First-principles data

| formula | space group | functional | remark | total spin moment [μB/formula unit] |
|---|---|---|---|---|
| BaSrIrBiO6 | P1 | LDA | another spin order may be lower | 1.33 |
| V12Mo3C14 | P63/mcm, #193 | r2SCAN | - | 0.00 |
| ErSeI | Pmmn, #59 | r2SCAN+D3(BJ) | not the ground state | 3.00 |
| AcBiTe | P4/nmm, #129 | rev-vdW-DF2 | - | 0.00 |
| Li2Mn2Tl13O3 | C2/m, #12 | r2SCAN | - | 0.00 |
| γ-Ni31Si12 | - | r2SCAN | - | 0.00 |
| DyUN2 | R-3m, #166 | r2SCAN | 4f moments left out | 0.00 |
| Rb2Na2BaP2 | R-3m, #166 | r2SCAN | - | 0.00 |
| LiBa2LuSi2 | P-4m2 | r2SCAN+rVV10 | - | 0.00 |
| KBa23Co7O36(NO4) | C2, #5 | r2SCAN+U | - | 5.00 |
| Ag6CrCl8 | I4/mmm | r2SCAN | the magnetic order is undecided | 4.00 |
| BaAg5 | P6/mmm | r2SCAN | - | 0.00 |
| SrPo | Fm-3m, #225 | r2SCAN+rVV10 | - | 0.00 |
| MoTcZn | I4mm, #107 | r2SCAN | - | 0.00 |
| SrRh2Si2 | I4/mmm, #139 | r2SCAN | - | 0.00 |
| Na2Li2IrO4 | C2/m, #12 | HSE06 | - | 1.00 |
| TiHf2NbO8 | C222, #21 | r2SCAN | another spin order may be lower | 1.00 |
| YRe2SiC | Cmcm | r2SCAN | - | 0.00 |
| BaEuI2Br2 | P2/c, #13 | r2SCAN+rVV10 | - | 7.00 |
| Sn2Se3 | P-3m1, #164 | optB86b-vdW | - | 0.00 |
| NaTlFe2Te4 | C2 | PBEsol | - | 0.00 |
| VN | I41md, #109 | r2SCAN | - | 0.00 |
| HF | Cmc21, #36 | PBE | - | 0.00 |
| Sr3Ag5S6 | P31m, #157 | r2SCAN | - | 0.00 |